CsCl-type NiAl by EAM (force field) -> min. optical phonon freq. at Γ (imag. as negative) 272.2 cm-1